{"formula": "Pt5InP", "sg": "P4/mmm", "xc": "HSE06 with spin-orbit coupling", "SOC-induced band gap narrowing (HSE06) [eV]": 0.00}
{"formula": "Cs2KIrF6", "sg": "Fm-3m, no. 225", "xc": "r2SCAN meta-GGA", "V/N [Å3/atom]": 18.8}